With r²SCAN, we obtain for triclinic TlBiGe2O6 (space group #2) a volume of the conventional unit cell (Z = 2) of 310.6 Å³.
With r²SCAN, we obtain for monoclinic Sr4Zn2Ta2O11 (space group #8) a unit cell volume of 513.0 Å³ and a number of atoms in the cell of 38.
With HSE06, we obtain for tetragonal Nb4Mn (space group #87) a conventional cell volume (10 atoms) of 164.5 Å³.
With r²SCAN, we obtain for orthorhombic Ba4Pb3O10 (space group #64) a conventional cell volume (68 atoms) of 1129 Å³ and a volume per atom of 16.60 Å³.